When Sc2Ag3Zn4 (P-3m1) is calculated with r²SCAN, the hull distance is 59 meV atom⁻¹, the cohesive energy (E_coh) is 2.74 eV atom⁻¹, the DOS at the Fermi level is 0.34 per eV per atom, the γ_bare is 7.29 mJ/(mol K²) and the crystallographic density Dx is 7.49 g/cm³.

We ran r²SCAN on Y4AuAl12 (No. 229) and found that its hull distance is 19 meV atom⁻¹, its cohesive energy (E_coh) is 4.21 eV atom⁻¹, its DOS at the Fermi level is 0.31 per eV per atom, its γ_bare is 12.4 mJ/(mol K²), its crystallographic density Dx is 4.48 g/cm³ and its heat of formation with spin-orbit effects included is -0.508 eV atom⁻¹.

We ran r²SCAN on TiPdPtZn (No. 119) and found that its hull distance is 16 meV atom⁻¹, its cohesive energy (E_coh) is 4.77 eV atom⁻¹, its DOS at the Fermi level is 0.20 per eV per atom, its γ_bare is 1.88 mJ/(mol K²), its crystallographic density Dx is 11.8 g/cm³ and its heat of formation with spin-orbit effects included is -0.776 eV atom⁻¹.

When Y4NiTeSe2 (No. 10) is calculated with r2SCAN+rVV10, the hull distance is 97 meV atom⁻¹, the cohesive energy (E_coh) is 5.23 eV atom⁻¹, the DOS at the Fermi level is 0.59 per eV per atom, the γ_bare is 11.12 mJ/(mol K²), the crystallographic density Dx is 5.84 g/cm³ and the heat of formation with spin-orbit effects included is -1.454 eV atom⁻¹.

We ran harmonic phonons (r2SCAN+U, with PBEsol+U's Born charges) on Ca2MnF6 (P-3m1) and found that its largest imaginary phonon frequency (r2SCAN+U, reported as negative, 0 if none) is 0 cm⁻¹, its highest lattice vibrational frequency from r2SCAN with a Hubbard U correction is 466 cm⁻¹, its r²SCAN+U mean phonon frequency ⟨ω⟩ is 252 cm⁻¹, its r2SCAN+U top-to-bottom frequency ratio of the first phonon gap (1 if gapless) is 1, its zero-point vibrational energy (ZPVE) calculated with r2SCAN+U is 46.8 meV atom⁻¹ and its vibrational entropy at 298 K (r2SCAN+U) is 216.0 J/(mol K).

When Ti6O (No. 163) ((0001) biaxial strain, ε = +2%) is calculated with PBEsol+DMFT, the coefficient of the T-linear term in the electronic heat capacity is 13.153 mJ/(mol K²).

We ran r²SCAN on HfZr2Sn4Sb2 (C2) and found that its hull distance is 37 meV atom⁻¹, its cohesive energy (E_coh) is 4.42 eV atom⁻¹, its DOS at the Fermi level is 0.33 per eV per atom, its γ_bare is 7.02 mJ/(mol K²), its crystallographic density Dx is 8.80 g/cm³ and its heat of formation with spin-orbit effects included is -0.429 eV atom⁻¹.

We ran r²SCAN on CuGa2 with Ag on 1 of 7 Cu sites and found that its volumetric change from elements to compound is -7.62 %, its enthalpy of formation from the elements is -0.0518 eV/atom and its decomposition energy (compound minus competing phases) is 0.0161 eV/atom.